Simulation summary

When rhombohedral ordered Cd0.8Mg0.2Te (No. 160) is calculated with DFT-r2SCAN, the cell volume V (hexagonal axes) is 1049 Å³, the number of atoms in the cell is 30 and the volume per atom is 34.97 Å³.

We ran MACE-MPA-0 (machine-learned potential) on orthorhombic SnNi2Ag (No. 25) and found that its cell volume V is 119.8 Å³ and its number of formula units Z is 2.

We ran DFT-r2SCAN on cubic PbAl2 (No. 225) and found that its cell volume V is 321.0 Å³ and its number of atoms in the cell is 12.

When tetragonal In6Er11Si4 (No. 139) is calculated with DFT-r2SCAN, the cell volume V is 2054 Å³ and the number of formula units Z is 4.

We ran r2SCAN+rVV10 on orthorhombic Al4Ge3Sb4SiO24 (No. 25) and found that its cell volume V is 348.5 Å³, its number of formula units Z is 1 and its volume per atom is 9.680 Å³.

We ran rVV10 on trigonal Ge2SbInS5 (No. 156) and found that its cell volume V is 414.4 Å³ and its number of atoms in the cell is 18.

We ran DFT-HSE06 on zeta-vanadium pentoxide and found that its cell volume V is 529.6 Å³ and its number of atoms in the cell is 42.

We ran DFT-PBEsol on cubic Cr2Mo (No. 227) and found that its cell volume V is 305.3 Å³ and its number of formula units Z is 8.

When trigonal MoSSe (No. 156) is calculated with DFT (LDA), the cell volume V is 219.1 Å³, the number of atoms in the cell is 12 and the volume per atom is 18.26 Å³.

When rhombohedral CdPb3S4 (No. 166) is calculated with DFT (LDA), the cell volume V (hexagonal axes) is 569.8 Å³ and the number of formula units Z is 3.

We ran LAK on calcite-type iron carbonate and found that its cell volume V (hexagonal axes, Z = 6) is 297.6 Å³.

When triclinic Rh3CoTa2 (No. 2) is calculated with DFT-PBEsol, the cell volume V is 85.55 Å³ and the number of atoms in the cell is 6.